compound & space group & functional & remark & result \\
\hline
monoclinic AlBiPtSe₄ & C2/m, No. 12 & r²SCAN+rVV10 & - & volume of the unit cell 750.7 Å³; number of atoms in the cell 28; volume per atom 26.81 Å³ \\
Na2ZnGeSeS3 & Cm & PBEsol & - & volume of the unit cell (16 atoms) 349.0 Å³ \\
plumbous oxide (PbO) & Fmm2, orthorhombic & r²SCAN+rVV10 & - & volume of the unit cell (16 atoms) 339.0 Å³; volume per atom 21.19 Å³ \\
Ti$_2$Ni$_3$ intermetallic & Cmcm, orthorhombic & MACE-MPA-0 (machine-learned potential) & - & volume of the unit cell (Z = 4) 258.0 Å³ \\
Rh$_2$Pd$_3$ intermetallic & R-3m, rhombohedral & PET-OMat-S (machine-learned potential) & - & volume of the unit cell (hexagonal axes) 221.6 Å³; number of atoms in the cell 15 \\
CdSb$_2$TiS$_6$ & R3, rhombohedral & SevenNet-l3i5 (machine-learned potential) & - & volume of the unit cell (hexagonal axes, 30 atoms) 719.2 Å³; volume per atom 23.97 Å³ \\
Cu2HgGeTeS2Se & Cm & PET-MAD-S 1.6 (machine-learned potential) & - & volume of the unit cell (Z = 2) 365.3 Å³ \\
C9H16N2O6 & Cc & r²SCAN+rVV10 & - & volume of the unit cell (132 atoms) 1074 Å³; volume per atom 8.140 Å³ \\
TiW$_2$AlC$_2$ (titanium tungsten aluminum carbide) & P6$_3$/mmc, hexagonal & r2SCAN & - & volume of the unit cell 145.2 Å³; number of atoms in the cell 12 \\
BAlSb$_2$ & P3m1, trigonal & LDA & - & volume of the unit cell (4 atoms) 92.24 Å³; volume per atom 23.06 Å³ \\
PbAl2TiO6 & I-42m & PBE & - & volume of the unit cell 207.8 Å³; number of formula units Z 2 \\
boron monoarsenide (BAs) & P6$_3$/mmc, hexagonal & rev-vdW-DF2 & - & volume of the unit cell (Z = 2) 73.16 Å³ \\
scandium orthoniobate (ScNbO$_4$) & P-4m2, tetragonal & PBEsol & - & volume of the unit cell 62.45 Å³; number of atoms in the cell 6 \\
MnNiF$_4$ (manganese nickel fluoride) & Cmmm, orthorhombic & PBEsol & not the ground state & volume of the unit cell (12 atoms) 143.4 Å³ \\
CsGdMgTe$_3$ (cesium gadolinium magnesium telluride) & Cmcm, orthorhombic & r2SCAN & - & volume of the unit cell 934.3 Å³; number of formula units Z 4 \\
K$_4$Na$_2$PSb & P-6m2, hexagonal & HISS & - & volume of the unit cell 272.6 Å³; number of formula units Z 1 \\
ZrSiSe & P4/nmm & r2SCAN & - & volume of the unit cell (Z = 2) 112.4 Å³; volume per atom 18.74 Å³ \\
LiCd$_2$GaS$_4$ (lithium cadmium gallium sulfide) & I-42m, tetragonal & HSE06 & - & volume of the unit cell (16 atoms) 365.5 Å³; volume per atom 22.84 Å³ \\
AgCuAl intermetallic & P3m1, trigonal & EAM (force field) & - & volume of the unit cell (Z = 1) 46.09 Å³ \\
SrCaCo$_4$Ga$_3$B & C2, monoclinic & r2SCAN & - & volume of the unit cell (20 atoms) 329.5 Å³ \\
VTi$_2$Si$_3$C$_6$ & P3m1, trigonal & PBEsol & - & volume of the unit cell 136.1 Å³; number of formula units Z 1 \\
BaSrZn2In2 & P-3m1 & PBEsol & - & volume of the unit cell (6 atoms) 167.1 Å³; volume per atom 27.85 Å³ \\
HfZrTi6N8 & P2/m & PBE & - & volume of the unit cell (16 atoms) 163.0 Å³; volume per atom 10.19 Å³ \\
HfTa$_2$TiO$_8$ (hafnium tantalum titanium oxide) & P2/m, monoclinic & MACE-MPA-0 (machine-learned potential) & - & volume of the unit cell (12 atoms) 143.3 Å³ \\
Ca$_2$SnGeO$_6$ & I4/m, tetragonal & r2SCAN & - & volume of the unit cell 229.2 Å³; number of formula units Z 2 \\
zirconium silicon telluride (ZrSiTe) & P4/nmm, tetragonal & PET-OMAD-S (machine-learned potential) & - & volume of the unit cell 125.3 Å³; number of formula units Z 2 \\
V$_3$Te$_4$Se$_2$ & C2/m, monoclinic & r²SCAN+rVV10 & - & volume of the unit cell (Z = 2) 439.9 Å³ \\
delafossite silver chromium dioxide & - & PBE & - & volume of the unit cell (hexagonal axes) 145.6 Å³; number of formula units Z 3 \\
SrNiZnGe$_2$ (strontium nickel zinc germanide) & I4mm, tetragonal & MACE-MPA-0 (machine-learned potential) & - & volume of the unit cell 194.3 Å³; number of atoms in the cell 10 \\
δ-Pd$_2$Al$_3$ & - & PBEsol & - & volume of the unit cell 78.90 Å³; number of formula units Z 1; volume per atom 15.78 Å³ \\
CdHgGeSe$_4$ & I-4, tetragonal & HSE06 & - & volume of the unit cell (Z = 2) 383.2 Å³ \\
Ti$_3$W$_2$Al$_{11}$ intermetallic & P4mm, tetragonal & PBEsol & - & volume of the unit cell (16 atoms) 243.1 Å³ \\